Compound	Space group	System	Functional	Maximum n-type thermoelectric figure of merit at 600 K (κ_L scaled from 300 K)
BiS2	C2/m	-	derived from AMSET without the carriers' screening of phonons (r2SCAN's bands fitted to HSE06's, with spin-orbit coupling), and from the phonons' Boltzmann equation (r2SCAN+rVV10)	0.35
MgSb2Te2Se2	R-3m	temperature: 300	derived from AMSET without the carriers' screening of phonons (r2SCAN's bands fitted to HSE06's, with spin-orbit coupling), and from the phonons' Boltzmann equation (r2SCAN+rVV10)	0.45
zinc-blende ZnS	F-43m	temperature: 600, bands: hse06, carriers: electrons, doping: 19	derived from AMSET without the carriers' screening of phonons (r2SCAN's bands fitted to HSE06's, with spin-orbit coupling), and from the phonons' Boltzmann equation (r2SCAN+rVV10)	0.0137